Computed values

| formula | symmetry | method | result |
|---|---|---|---|
| Cd4SSe2Te | Pm | DFT (PBEsol) | volume of the unit cell 228.9 Å³; number of formula units Z 1 |
| NaCuTiTeSe2 | No. 11 | r2SCAN meta-GGA | volume of the unit cell 267.7 Å³; number of formula units Z 2 |
| L12 ZnPt3 | Pm-3m | TM | volume of the unit cell (4 atoms) 58.10 Å³ |
| LuAuSi | No. 194 | TM | volume of the unit cell (6 atoms) 114.1 Å³ |